Compound & Symmetry & Theory & Result \\
\hline
WNiCu2 & P4mm & HSE & volume of the unit cell 49.99 Å³; number of formula units Z 1 \\
AcO(N3) & I4/mmm & r2SCANh & volume of the unit cell (20 atoms) 324.6 Å³ \\
Cs8Au5At & I-4 & r²SCAN & volume of the unit cell (28 atoms) 1328 Å³ \\
PtIn3 & P42/mnm & GGA-PBE & volume of the unit cell (16 atoms) 399.2 Å³ \\